Calculated properties

| crystal | space group | method | result |
|---|---|---|---|
| orthorhombic Sn3In3Ca2 | Pmmm, #47 | r2SCAN | unscreened plasma energy of free electrons 7.00 eV; least unscreened plasma energy over polarisations 6.61 eV; plasmonic quality −ε1/ε2 at 633 nm 1.4; sunlight absorbed by an opaque piece 19 %; daylight through a 10 nm film 22 %; mean interband ε2 from 800 to 2500 nm 45 |
| tetragonal TiMgSc2C | P4/mmm, #123 | r2SCAN | unscreened plasma energy of free electrons 1.86 eV; least unscreened plasma energy over polarisations 1.46 eV; lowest plasmon 13.94 eV; sunlight absorbed by an opaque piece 52 %; daylight through a 10 nm film 28 %; width of hyperbolic range 0.00 eV |